Simulation summary

| Formula | Space group | Functional | Result |
|---|---|---|---|
| Hf2NbC3 | Immm | r2SCAN | distance to the convex hull 2 meV/atom; energy of cohesion 7.95 eV per atom; N(E_F) 0.25 per eV per atom; γ_bare 3.48 mJ/(mol K²); crystal density 11.18 g/cm^3; ΔE_f with SOC -0.951 eV per atom |
| TiNb2C3 | C2/m | r2SCAN | distance to the convex hull 0.0 meV/atom; energy of cohesion 7.51 eV per atom; N(E_F) 0.31 per eV per atom; γ_bare 4.38 mJ/(mol K²); crystal density 6.85 g/cm^3 |
| Hf5CoZn4 | P4/mmm | r2SCAN | distance to the convex hull 21 meV/atom; energy of cohesion 4.50 eV per atom; N(E_F) 0.62 per eV per atom; γ_bare 14.5 mJ/(mol K²); crystal density 11.63 g/cm^3; ΔE_f with SOC -0.260 eV per atom |
| strontium rhodium phosphide (Sr3Rh7P2) | No. 166 | r2SCAN | distance to the convex hull 0.0 meV/atom; energy of cohesion 4.87 eV per atom; N(E_F) 0.66 per eV per atom; γ_bare 18.6 mJ/(mol K²); crystal density 7.98 g/cm^3 |